1. orthorhombic Ge2 La1 Y1 (Amm2): r2SCAN slope of ln(magnetic moment) vs. ln(volume) -0.55, K 74.3 GPa
2. cubic Cr1 Ni3 Se4 (P-43m): r2SCAN slope of ln(magnetic moment) vs. ln(volume) 1.22, K 48.2 GPa
3. TiTaCr (Imma): r2SCAN slope of ln(magnetic moment) vs. ln(volume) 6.06, K 128 GPa
4. cubic Co1 Cr1 Ru1 Si1 (F-43m): r2SCAN slope of ln(magnetic moment) vs. ln(volume) 0.77, K 248 GPa
5. hexagonal Fe3 Ga1 Ta2 (P6_3/mmc): r2SCAN slope of ln(magnetic moment) vs. ln(volume) 1.87, K 186 GPa
6. cubic As12 Fe4 Pr1 (Im-3): r2SCAN (remark: 4f moments left out) slope of ln(magnetic moment) vs. ln(volume) 3.74, K 125 GPa
7. cubic Cr1 Se8 V4 (F-43m): r2SCAN slope of ln(magnetic moment) vs. ln(volume) 0.40, K 61.0 GPa
8. Ce11O20 (P-1): r2SCAN+U slope of ln(magnetic moment) vs. ln(volume) 0.16, K 162 GPa
9. tetragonal Au4 Mn1 Zn3 (P4/mmm): r2SCAN slope of ln(magnetic moment) vs. ln(volume) 0.31, K 131 GPa
10. cubic Cu6 Ge1 Ni1 S8 (F-43m): r2SCAN slope of ln(magnetic moment) vs. ln(volume) 6.31, K 87.4 GPa
11. monoclinic Co2 La1 Si4 Y1 (Pm): r2SCAN slope of ln(magnetic moment) vs. ln(volume) 1.87, K 123 GPa
12. hexagonal As2 Hf6 Mn1 (P-62m): r2SCAN slope of ln(magnetic moment) vs. ln(volume) 2.56, K 128 GPa
13. tetragonal Cu1 Ge2 La1 Mn1 (I-4m2): r2SCAN slope of ln(magnetic moment) vs. ln(volume) 0.41, K 90.7 GPa
14. monoclinic O1 Se2 V1 Y1 (C2/m): r2SCAN slope of ln(magnetic moment) vs. ln(volume) 0.20, K 78.8 GPa
15. rhombohedral Al1 La2 Ni16 (R3m): r2SCAN slope of ln(magnetic moment) vs. ln(volume) 1.94, K 153 GPa
16. orthorhombic gadolinium cuprate (Gd2CuO4) (Cmce): r2SCAN slope of ln(magnetic moment) vs. ln(volume) 0.04, K 128 GPa